First-principles data

* tetragonal LaRhGa3 in I4mm: r2SCAN G 32.9 GPa, E-modulus 88.1 GPa, Poisson ratio 0.34, calculated density 7.57 g cm⁻³, bulk modulus (K) 90.9 GPa, universal anisotropy factor A_U 0.18
* TaFeCo in Imma: r2SCAN G 90 GPa
* rhombohedral Sc2Pd4CuSn in R-3m: r2SCAN G 23.7 GPa, E-modulus 67.2 GPa, Poisson ratio 0.42, calculated density 8.83 g cm⁻³, bulk modulus (K) 139 GPa, universal anisotropy factor A_U 29
* hexagonal RbScS2 in P63/mmc: r2SCAN G 32 GPa, E-modulus 80 GPa
* rhombohedral Sr6YRh(BO3)6 in R-3: r2SCAN G 48.3 GPa, E-modulus 123 GPa, Poisson ratio 0.28, calculated density 4.51 g cm⁻³, bulk modulus (K) 90.0 GPa, universal anisotropy factor A_U 0.21
* orthorhombic LiAuS in Fddd: r2SCAN G 13 GPa, E-modulus 35 GPa
* tetragonal Sr2PdGa3Al4 in P-4m2: r2SCAN G 32.2 GPa, E-modulus 83.1 GPa, Poisson ratio 0.29, calculated density 4.80 g cm⁻³, bulk modulus (K) 65.8 GPa, universal anisotropy factor A_U 0.04
* YScAl in Cmcm: r2SCAN G 40.7 GPa, E-modulus 101 GPa, Poisson ratio 0.24, calculated density 3.70 g cm⁻³, bulk modulus (K) 63.4 GPa, universal anisotropy factor A_U 1.8
* trigonal YGa2Ge2 in P-3m1: r2SCAN G 33.2 GPa, E-modulus 86.5 GPa, Poisson ratio 0.30, calculated density 5.90 g cm⁻³, bulk modulus (K) 72.7 GPa, universal anisotropy factor A_U 1.4
* MgFeGe2O6 in C2/c: r2SCAN+U G 63 GPa, E-modulus 161 GPa
* monoclinic SrB2O3F2 in P21/c: r2SCAN G 63 GPa, E-modulus 156 GPa
* orthorhombic Na3AgS2 in Ibam: r2SCAN G 14.9 GPa, E-modulus 38.8 GPa, Poisson ratio 0.30, calculated density 2.89 g cm⁻³, bulk modulus (K) 31.8 GPa, universal anisotropy factor A_U 0.30
* rhombohedral WTe2 in R3m: r2SCAN+D4 G 27 GPa, E-modulus 65 GPa [expt.: WTe2 (Pmn21): Young's modulus = 149.1 GPa (monolayer)]
* Sc2Ru3Si4 in C2/c: r2SCAN G 102 GPa, E-modulus 258 GPa, Poisson ratio 0.26, calculated density 6.34 g cm⁻³, bulk modulus (K) 181 GPa, universal anisotropy factor A_U 0.12
* monoclinic Li31MnO8SeCl15 in P2: r2SCAN G 26 GPa, E-modulus 66 GPa
* Y2Co2NiB6 in Cmmm: r2SCAN G 153 GPa, E-modulus 367 GPa
* cubic Mg4Co6PdAs6 in Im-3m: r2SCAN+rVV10 G 78 GPa, E-modulus 194 GPa
* Tl3BaV5O15 in P-1: r2SCAN+rVV10 G 13 GPa, E-modulus 36 GPa
* monoclinic Y2V2Si2C in C2/m: r2SCAN G 78.2 GPa, E-modulus 193 GPa, Poisson ratio 0.24, calculated density 4.86 g cm⁻³, bulk modulus (K) 121 GPa, universal anisotropy factor A_U 0.38
* Hf7ZrO16 in I-4m2: r2SCAN G 64 GPa, E-modulus 174 GPa
* orthorhombic Y5Sn2Si2 in Cmce: r2SCAN G 32.6 GPa, E-modulus 83.5 GPa, Poisson ratio 0.28, calculated density 5.22 g cm⁻³, bulk modulus (K) 63.6 GPa, universal anisotropy factor A_U 1.2
* trigonal Sc6CN2 in P-31m: r2SCAN G 48 GPa, E-modulus 124 GPa
* trigonal P2TeO6F2 in P-3: r2SCAN+rVV10 G 17.1 GPa, E-modulus 41.8 GPa, Poisson ratio 0.22, calculated density 3.48 g cm⁻³, bulk modulus (K) 24.3 GPa, universal anisotropy factor A_U 1.4
* Zn2NiMn3O8 in C2/m: r2SCAN+U G 68.1 GPa, E-modulus 182 GPa, Poisson ratio 0.33, calculated density 5.47 g cm⁻³, bulk modulus (K) 180 GPa, universal anisotropy factor A_U 0.66